Computed values

| Crystal | Symmetry | Theory | Ag 4d orbital occupancy per atom | Centre of gravity of the occupied Ag 4d states with respect to the top of the valence band [eV] | As 4s orbital occupancy per atom | Centre of gravity of the occupied As 4s states with respect to the top of the valence band [eV] | As 4p orbital occupancy per atom | S 3p orbital occupancy per atom |
|---|---|---|---|---|---|---|---|---|
| Ag7AsS6 | P213 | r2SCAN meta-GGA | 9.8 | -3.25 | 1.4 | -13.45 | 2.7 | 4.8 |